r2SCAN+rVV10 predicts that Pm-3m TaIr3(111) on Ibam SiS2(100) has a d<sub>min</sub> (film–substrate) of 2.28 Å and an interfacial dipole of 0.38 eV.

r2SCAN+rVV10 gives GaPO<sub>4</sub>(0001) on CaMg<sub>2</sub>Bi<sub>2</sub>(0001) a d<sub>min</sub> (film–substrate) of 1.95 Å and an interfacial dipole of 1.88 eV.

r2SCAN+rVV10 predicts that I41/amd YSi2(001) on P-3m1 Nd2O2Se(01-11) has a d<sub>min</sub> (film–substrate) of 1.72 Å and an interfacial dipole of 1.33 eV.

r2SCAN+rVV10 predicts that ScPt(111) on RuS<sub>2</sub>(100) has a d<sub>min</sub> (film–substrate) of 2.34 Å and an interfacial dipole of -1.89 eV.